Simulation summary

Q: What does r²SCAN give for BaCa$_{2}$O$_{3}$ (No. 143)?
A: The unit cell volume (Z = 12) is 1198 Å³ and the volume per atom is 16.64 Å³.

Q: What does SevenNet-0 (machine-learned potential) give for Ca$_{2}$Rh$_{3}$Zn (No. 166)?
A: The unit cell volume (hexagonal axes) is 332.0 Å³ and the number of atoms in the cell is 18.

Task: estimate the r2SCAN+rVV10 result for LaPdI (No. 164).
Answer: unit cell volume 194.3 Å³ and number of formula units Z 2

Task: estimate the r²SCAN result for Mg$_{16}$PtZn$_{12}$ (No. 8).
Answer: unit cell volume (Z = 2) 1031 Å³

Task: estimate the r²SCAN result for TaNiB3 (Cmcm).
Answer: unit cell volume (Z = 4) 175.2 Å³

Task: estimate the HSE06+D3 result for Ca$_{2}$CdI$_{6}$ (No. 12).
Answer: unit cell volume (18 atoms) 731.1 Å³

Q: What does r2SCAN+rVV10 give for Ag$_{2}$InSbS$_{4}$ (No. 31)?
A: The unit cell volume is 381.6 Å³ and the number of formula units Z is 2.

Task: estimate the r²SCAN result for LiWN$_{2}$ (No. 194).
Answer: unit cell volume 77.52 Å³ and number of atoms in the cell 8

Task: estimate the GGA-PBEsol result for Nb$_{3}$W$_{6}$Ta$_{2}$Mo (No. 71).
Answer: unit cell volume 390.9 Å³ and number of formula units Z 2

Task: estimate the GGA-PBEsol result for ordered AlP$_{0.5}$As$_{0.5}$ (No. 160).
Answer: unit cell volume (hexagonal axes, 12 atoms) 260.5 Å³ and volume per atom 21.71 Å³

Q: What does DFT-LDA give for Cd$_{3}$In$_{2}$SnO$_{8}$ (No. 8)?
A: The unit cell volume is 387.6 Å³, the number of formula units Z is 2 and the volume per atom is 13.84 Å³.

Q: What does r2SCAN+rVV10 give for BiInSe2I (R3m)?
A: The unit cell volume (hexagonal axes, 30 atoms) is 976.8 Å³.

Q: What does r²SCAN give for HfF3 (Pnma)?
A: The unit cell volume (Z = 4) is 188.0 Å³.

Q: What does EAM (force field) give for γ-TiCu (No. 129)?
A: The unit cell volume (Z = 2) is 59.39 Å³.

Q: What does r²SCAN give for RuZn$_{3}$ (No. 139)?
A: The unit cell volume (16 atoms) is 216.2 Å³.

Q: What does GGA-PBEsol give for CrNbS4 (Cmmm)?
A: The unit cell volume (Z = 2) is 219.7 Å³.

Q: What does GGA-PBE give for Zn$_{5}$SeTe$_{4}$ (No. 12)?
A: The unit cell volume is 464.6 Å³ and the number of formula units Z is 2.

Q: What does WC give for Mg$_{2}$ZnPd (No. 225)?
A: The unit cell volume is 260.2 Å³ and the number of atoms in the cell is 16.

Q: What does r²SCAN give for Bi$_{2}$InO$_{4}$F (No. 12)?
A: The unit cell volume is 225.1 Å³ and the number of formula units Z is 2.

Q: What does GGA-PBEsol give for Y$_{2}$CS (No. 194)?
A: The unit cell volume (8 atoms) is 148.7 Å³.

Task: estimate the HSE06+D3 result for cotunnite-type barium iodide.
Answer: unit cell volume (12 atoms) 479.2 Å³ and volume per atom 39.93 Å³

Q: What does r2SCAN+SOC give for V$_{3}$Ag$_{4}$ (No. 191)?
A: The unit cell volume is 108.2 Å³ and the number of formula units Z is 1.

Task: estimate the GGA-PBEsol result for Zr$_{4}$Mo$_{3}$WSi$_{4}$ (No. 12).
Answer: unit cell volume 403.2 Å³ and number of formula units Z 2

Q: What does DFT-LDA give for Ta4RhSi (I422)?
A: The unit cell volume is 191.6 Å³ and the number of atoms in the cell is 12.

Q: What does r²SCAN give for La2CuAu3In4 (P-4m2)?
A: The unit cell volume (Z = 1) is 236.5 Å³.

Task: estimate the WC result for Li$_{2}$InBS$_{4}$ (No. 82).
Answer: unit cell volume (16 atoms) 300.8 Å³

Q: What does GGA-PBEsol give for Cs2NaYCl6 (Fm-3m)?
A: The unit cell volume (Z = 4) is 1210 Å³.

Task: estimate the optB88-vdW result for C18H14O2S2 (P-1).
Answer: unit cell volume (Z = 1) 358.6 Å³

Task: estimate the r²SCAN result for Na$_{3}$Sb$_{2}$Br$_{9}$ (No. 5).
Answer: unit cell volume (Z = 2) 958.4 Å³

Task: estimate the GFN1-xTB (tight binding) result for Ga$_{2}$AlAs$_{3}$ (No. 119).
Answer: unit cell volume 278.6 Å³ and number of atoms in the cell 12

Q: What does vdW-DF-cx give for TaWMoP$_{3}$ (No. 8)?
A: The unit cell volume is 178.4 Å³, the number of formula units Z is 2 and the volume per atom is 14.86 Å³.

Q: What does r²SCAN give for Sr$_{2}$AgGa$_{3}$ (No. 25)?
A: The unit cell volume (6 atoms) is 155.6 Å³.